DFT results

LDA run on GaB3P4 (P-43m) finished: hole effective mass mh* harmonically averaged over directions = 0.242 mₑ